{"formula": "La2NiSi", "sg": "Amm2", "xc": "DFT-r2SCAN", "worst-axis resistivity scaling figure of merit ρ_0 × λ [×10⁻¹⁶ Ω m²]": 45.3}